Simulation summary

According to PBEsol, B2 AlIr has a cell volume V (Z = 1) of 26.81 Å³ and a volume per atom of 13.41 Å³.
According to PET-MAD-S 1.6 (machine-learned potential), AgF$_6$Rb (R-3m) has a cell volume V (hexagonal axes, 24 atoms) of 384.6 Å³ and a volume per atom of 16.02 Å³.
At the PBE level, Ga$_2$Pt$_2$Y (I4/mmm) shows a cell volume of 184.9 Å³ and a number of formula units Z of 2.
According to r2SCAN+rVV10, InS$_3$Sc (P2$_1$/m) has a cell volume V of 245.2 Å³ and a number of formula units Z of 2.